Computed values

Task: estimate the DFT (PBE) result for CaRu2Ge2 (calcium ruthenium germanide) (Fddd).
Answer: net magnetisation per formula unit 0.00 μB

Q: What does r2SCAN meta-GGA give for Y3Ru4Si4 (yttrium ruthenium silicide) (I4/mmm)?
A: The magnetic moment is 0.00 μB per formula unit.

Q: What does r2SCAN meta-GGA give for KCd2As2 (potassium cadmium arsenide) (I4/mmm)?
A: The total magnetic moment is 0.00 μB per formula unit.

Task: estimate the HSE06 hybrid DFT result for Mn2CrTe6 (manganese chromium telluride) (C2/m) (remark: another spin order may be lower).
Answer: magnetic moment 8.99 μB per formula unit

Q: What does PBE+U give for ZnRhCrO4 (zinc rhodium chromium oxide) (P4322)?
A: The net magnetic moment is 0.00 μB per formula unit.

Task: estimate the r2SCAN meta-GGA result for intermetallic Ca13Ni2Zn2 (Immm).
Answer: net moment 0.00 μB/formula unit

Task: estimate the r2SCAN meta-GGA result for La2Fe2Sn2C (C2/m).
Answer: total spin moment per formula unit 0.00 μB

Task: estimate the r2SCAN meta-GGA result for TiWP2 (titanium tungsten phosphide) (P-3m1).
Answer: total spin moment 0.00 μB/formula unit